Simulation summary

Ba$_{4}$TiN$_{4}$ [P-1], N$_{i}$ by r2SCAN with HSE06 band edges => number of singly occupied orbitals in the +1 charge state 2, number of singly occupied orbitals in the 0 charge state 1, number of singly occupied orbitals in the -1 charge state 0.00
Ba$_{2}$TiOF$_{6}$ [Cc], V$_{F}$, Wyckoff position 4a (0.32, 0.46, 0.05) by r2SCAN with HSE06 band edges (remark: further charges may be stable; Its formation energy is below zero at every Fermi level, so either the crystal takes up this defect in bulk, or a competing phase that would limit it isn't listed) => number of singly occupied orbitals in the +1 charge state 0.00, number of singly occupied orbitals in the 0 charge state 1
SrSnF6 [Fm-3m], Sb on Sn's site by r2SCAN with HSE06 band edges => number of singly occupied orbitals in the +1 charge state 0.00, number of singly occupied orbitals in the 0 charge state 1, number of singly occupied orbitals in the -1 charge state 0.00
AgHg$_{2}$AlS$_{4}$ [I-42m], V$_{Hg}$ by r2SCAN with HSE06 band edges (remark: further charges may be stable) => number of singly occupied orbitals in the +4 charge state 0.00, number of singly occupied orbitals in the +2 charge state 0.00, number of singly occupied orbitals in the 0 charge state 0.00, number of singly occupied orbitals in the -1 charge state 1, number of singly occupied orbitals in the -2 charge state 0.00